Eu2GdUO6 (Fm-3m) by r2SCAN+U → magnetic moment 2.20 μ_B/atom